DFT results

Compound	Space group	Theory	Orbital magnetic moment of manganese with spins along the a axis [μ_B]	Orbital magnetic moment of nickel with spins along the a axis [μ_B]
intermetallic MnNiZn2	Fm-3m, cubic	r²SCAN + SOC	0.007	0.015